{"formula": "intermetallic Ba3Pt7Ag2", "sg": "R-3m, No. 166", "xc": "r²SCAN", "interband ε2 (0.5 eV)": 28, "interband ε2 (0.75 eV)": 18, "interband ε2 (1 eV)": 18, "interband ε2 (1.25 eV)": 21, "interband ε2 (1.5 eV)": 31, "interband ε2 (2 eV)": 25}
{"formula": "Zn2SnGeN4", "sg": "Pmn21", "case": "electrons", "xc": "r²SCAN with spin–orbit coupling", "Seebeck coefficient at 600 K (doping 1e+18 per cm³) [μV/K]": -334, "Seebeck coefficient at 600 K (doping 1e+19 per cm³) [μV/K]": -155, "Seebeck coefficient at 600 K (doping 1e+20 per cm³) [μV/K]": -50}
{"formula": "silver manganese indium sulfide (AgMnIn4S8)", "sg": "R3m, No. 160", "xc": "HSE", "theoretical gap of one spin [eV]": 1.49}
{"formula": "La3Mn2N6", "sg": "I4/mmm", "xc": "r²SCAN", "bulk modulus [GPa]": 160}
{"formula": "indium gallium fluoride (In2GaF6)", "sg": "C2/m, No. 12", "xc": "r²SCAN", "nearest neighbours (Ga–F) [Å]": 1.88, "nearest neighbours (In–F) [Å]": 2.11}
{"formula": "K2U3O8(SeO3)2", "sg": "P-1, No. 2", "xc": "r²SCAN", "nearest neighbours (Se–O) [Å]": 1.70, "nearest neighbours (U–O) [Å]": 1.80, "nearest neighbours (K–O) [Å]": 2.76}
{"formula": "Ba3O2(AsO4)", "sg": "Cmc21, No. 36", "xc": "r²SCAN", "effective density of valence states at 300 K [per cm³]": 3.4e+20, "distance to the next valence band of its spin [eV]": 0.09, "distance to the valence top of the other spin [eV]": 0.45}
{"formula": "Cs4PdGe2O7", "sg": "P-1, No. 2", "xc": "r²SCAN", "hole mass (along [111]) [m_e]": 6.5}
{"formula": "Pt3Cu5", "sg": "C2/m", "xc": "r²SCAN", "plasma frequency [eV]": 5.77, "rms Fermi velocity [×10⁵ m/s]": 6.00, "resistivity times mean free path [×10⁻¹⁶ Ω m²]": 9.87, "lowest plasma frequency [eV]": 5.72, "highest plasma frequency [eV]": 5.80, "resistivity times mean free path along best axis [×10⁻¹⁶ Ω m²]": 9.17}
{"formula": "Ba2CaWO6", "sg": "C2/m", "case": "holes", "xc": "HSE06 with spin–orbit coupling", "Seebeck coefficient at 300 K (doping 1e+18 per cm³) [μV/K]": 783, "Seebeck coefficient at 300 K (doping 1e+19 per cm³) [μV/K]": 585, "Seebeck coefficient at 300 K (doping 1e+20 per cm³) [μV/K]": 387, "Seebeck coefficient at 300 K (doping 1e+21 per cm³) [μV/K]": 193}
{"formula": "zincblende GaSb", "case": "Zn–vacancy complex (Zn_Ga–V_Sb)", "xc": "r²SCAN", "remark": "the host may rearrange around Zn_Ga–v_Sb(-2)", "transition level above valence band (0/-2) [eV]": 0.33}
{"formula": "hafnium carbide (Hf6C)", "sg": "P-31m, No. 162", "xc": "LDA", "volume [Å³ per atom]": 19}
{"formula": "Sr3Ga2O6", "sg": "I4/mmm", "xc": "Boltzmann equation in r²SCAN", "share of the lattice thermal conductivity that is tunnelling between modes at 300 K by the Boltzmann equation in r2SCAN [%]": 9.67, "ratio of the best direction's lattice thermal conductivity to the worst's at 300 K by the Boltzmann equation in r2SCAN": 1.38, "lattice thermal conductivity in its worst direction at 300 K by the Boltzmann equation in r2SCAN [W/(m K)]": 4.52, "mean width of the phonons, as a share of their frequency, at 300 K by the Boltzmann equation in r2SCAN [%]": 2.96, "mean lattice thermal conductivity at 300 K by the Boltzmann equation in r2SCAN [W/(m K)]": 5.66, "mean lattice thermal conductivity in r2SCAN at 300 K in grains of 20 nm [W/(m K)]": 3.21}
{"formula": "trigonal BaSb2O6 (11-20)/cubic InP (100)", "xc": "r²SCAN+rVV10", "shortest distance across [Å]": 1.53, "interface dipole [eV]": 0.100}
{"formula": "Sn2HfSiO8", "sg": "Cmmm, No. 65", "xc": "PET-MAD-S 1.6+D3(BJ) (machine-learned potential)", "shear modulus (Hill average) [GPa]": 122.2, "Young's modulus (Hill average) [GPa]": 312.1, "Poisson's ratio (Hill average)": 0.277, "longitudinal speed of sound in a polycrystal [km/s]": 7.400, "transverse speed of sound in a polycrystal [km/s]": 4.112, "elastic Debye temperature [K]": 614.0}
{"formula": "Mo2Ga2C", "sg": "P63/mmc", "xc": "r²SCAN", "phonon energy below which half of the resistivity at 77 K lies [meV]": 15}
{"formula": "MgMnTeO6", "sg": "P-31c, No. 163", "xc": "r²SCAN+U", "mean on site force constant (Mg) [N/m]": 102, "mean on site force constant (Mn) [N/m]": 516, "mean on site force constant (Te) [N/m]": 748, "mean on site force constant (O) [N/m]": 257}
{"formula": "intermetallic VNiRhPt", "sg": "I-4m2, No. 119", "xc": "r²SCAN", "reflectance (450 nm) [%]": 73, "reflectance (550 nm) [%]": 71, "reflectance (633 nm) [%]": 66, "reflectance (650 nm) [%]": 66}
{"formula": "yttrium aluminum nitride (YAl3N4)", "sg": "Cm, No. 8", "case": "Be substituting for Al", "xc": "r²SCAN, against HSE06's band edges", "defect's donor level, below the conduction-band bottom [eV]": 2.83, "defect's deepest level, from the nearer band edge [eV]": 1.18, "defect's acceptor level, above the valence-band top [eV]": 1.18}
{"formula": "francium sodium ruthenium fluoride (Fr2NaRuF6)", "sg": "Fm-3m, No. 225", "xc": "HSE", "theoretical band gap [eV]": 2.7}
{"formula": "Ba2BN2F", "sg": "Pnma, No. 62", "case": "La substituting for Ba, site 4c at 0.03 0.25 0.17, in the growth that favours it most", "xc": "r²SCAN with HSE06 band edges", "formation energy with Fermi level in mid gap [eV]": -0.58}
{"formula": "Cu2Ga2Te3S", "sg": "C2, No. 5", "case": "at 600 K", "xc": "r²SCAN+rVV10", "lattice thermal conductivity (a) [W/(m K)]": 3.6, "lattice thermal conductivity (b) [W/(m K)]": 3.6, "lattice thermal conductivity (c) [W/(m K)]": 3.5}
{"formula": "Mg3N2", "sg": "R-3c", "xc": "GGA-PBEsol", "lowest optical phonon at the zone centre (negative if imaginary) [cm⁻¹]": 221.8, "mean lattice thermal conductivity at 300 K [W/(m K)]": 14.80, "lattice thermal conductivity across the c axis at 300 K [W/(m K)]": 14.32, "lattice thermal conductivity along the c axis at 300 K [W/(m K)]": 15.76, "mean lattice thermal conductivity at 300 K with a single isotope of each element [W/(m K)]": 15.45}
{"formula": "lanthanum manganese gallium sulfide (La3MnGaS7)", "sg": "P63, No. 173", "case": "at 300 K", "xc": "r²SCAN", "frequency below which heat is carried in 100 nm grains (50%) [cm-1]": 42, "frequency below which heat is carried in 100 nm grains (90%) [cm-1]": 111}
{"formula": "Ag3AuTe2", "sg": "R32", "xc": "PET-OMAD-S+D3(BJ) (machine-learned potential)", "lowest optical phonon at the zone centre (negative if imaginary) [cm⁻¹]": -38.81}
{"formula": "C14H13BrN2PdS", "sg": "P-1", "xc": "HSE", "theoretical least direct gap [eV]": 2.30, "theoretical band gap with spin-orbit coupling [eV]": 2.29}
{"formula": "Sr2AuAs", "sg": "Fm-3m", "case": "holes", "xc": "HSE06 with spin–orbit coupling", "highest power factor over relaxation time (with a coefficient of at least 100 microvolt per K, 300 K) [×10¹⁰ W/(m K² s)]": 14, "highest power factor over relaxation time (with a coefficient of at least 100 microvolt per K, 600 K) [×10¹⁰ W/(m K² s)]": 68}
{"formula": "Mg2SeS", "sg": "P-4m2, No. 115", "xc": "r²SCAN", "formation energy [eV per atom]": -1.5}
{"formula": "Y4FeAs4O", "sg": "P21/m", "xc": "r²SCAN+rVV10", "density [g/cm³]": 5.52, "energy above competing phases [meV/atom]": 57, "cohesive energy [eV/atom]": 5.57, "states at Fermi level [per eV per atom]": 0.14}
{"formula": "Bi5Ru2O12", "sg": "C2/m", "case": "(11-2) surface", "xc": "r²SCAN", "surface energy [J/m²]": 0.5}
{"formula": "barium zirconium titanium oxide (Ba4ZrTi3O12)", "sg": "I4mm, No. 107", "xc": "r²SCAN", "theoretical band gap [eV]": 2.5}
{"formula": "titanium iron antimonide (Ti2Fe3Sb2)", "sg": "R3m, No. 160", "xc": "r²SCAN", "states at Fermi level with spin-orbit coupling [per eV per atom]": 0.20}